Formula	Space group	Theory	Result
Ca2CuSi	Amm2	PET-OMAD-S (machine-learned potential)	unit cell volume (8 atoms) 187.7 Å³
SrRuRhAs$_2$	I-4m2	PET-MAD-S 1.6 (machine-learned potential)	volume of the unit cell 201.1 Å³; number of atoms in the cell 10
Cu$_2$SiSe$_3$	Cc	r2SCAN+rVV10	unit cell volume (24 atoms) 489.6 Å³
SiAs$_2$Te$_4$	R-3m	rev-vdW-DF2	unit cell volume (hexagonal axes) 565.3 Å³; number of formula units Z 3
PtNiS$_4$	P2/m	r2SCAN+D3(BJ)	volume of the unit cell (6 atoms) 102.6 Å³
strontium magnesium pyrophosphate (SrMgP$_2$O$_7$)	P2$_1$/c	r²SCAN	cell volume V (Z = 4) 561.0 Å³
copper germanium telluride (Cu$_2$GeTe$_3$)	Imm2	r²SCAN	unit cell volume (Z = 2) 321.2 Å³
orthorhombic palladium diselenide	-	BEEF-vdW	cell volume V 292.3 Å³; number of formula units Z 4
Hg$_6$S$_3$Se$_2$Te	R3m	Stillinger-Weber (force field)	unit cell volume (hexagonal axes, 36 atoms) 983.8 Å³; volume per atom 27.33 Å³
NbFeCo$_3$Cu$_3$	P-4m2	PBEsol	volume of the conventional unit cell (Z = 1) 92.21 Å³
Ca3Mn2Si4O14	C2/c	r2SCAN+U	unit cell volume (92 atoms) 1088 Å³
Pd$_4$P	I4$_1$/a	r²SCAN	unit cell volume 296.4 Å³; number of formula units Z 4
potassium tetrabromozincate (K$_2$ZnBr$_4$)	P2$_1$	r2SCAN+rVV10	unit cell volume 448.7 Å³; number of formula units Z 2; volume per atom 32.05 Å³
LaPdNiP$_2$	I-4m2	r²SCAN	volume of the conventional unit cell 165.4 Å³; number of atoms in the cell 10
Hf2PbC	P63/mmc	PBEsol	conventional cell volume (8 atoms) 140.5 Å³
Ba$_2$Pd$_5$B$_4$	C2/m	r²SCAN	unit-cell volume 360.6 Å³; number of formula units Z 2
Ti$_4$WRu$_3$	P4/mmm	mBEEF	cell volume V 116.9 Å³; number of formula units Z 1; volume per atom 14.62 Å³
ideal beta-cristobalite germanium dioxide	-	PBE+D2	conventional cell volume 511.3 Å³; number of atoms in the cell 24; volume per atom 21.30 Å³
MgSnPSb	I2$_1$2$_1$2$_1$	PBEsol	volume of the conventional unit cell (16 atoms) 465.1 Å³
CSi$_2$	P3m1	PBEsol	unit-cell volume 153.0 Å³; number of atoms in the cell 12; volume per atom 12.75 Å³
RhHg$_4$	Im-3m	r²SCAN	unit cell volume (10 atoms) 245.3 Å³
EuNi$_9$Ge$_4$	I4/mcm	r²SCAN	conventional cell volume 726.9 Å³; number of formula units Z 4; volume per atom 12.98 Å³
CuAu3S2	C2/c	r²SCAN	unit cell volume (48 atoms) 1072 Å³; volume per atom 22.34 Å³
NbMo$_2$	Cmcm	HISS+SOC	volume of the unit cell 192.9 Å³; number of formula units Z 4; volume per atom 16.08 Å³